First-principles data

According to an estimate of Ce³⁺'s light (r2SCAN+U ΔSCF and a learned potential's force constants), La4Na4Cs8H8OF14 in Pmm2 has a Ce(III) luminescence Stokes shift (est.) of 0.29 eV and an estimated spectral width of each of the two luminescence bands of trivalent cerium at 300 K of 320 meV. At the DFT-r2SCAN level, the (10-14) facet of NiGdP in P63/mmc (NiP-terminated, with 2 Gd beneath) shows a work function of 3.59 eV.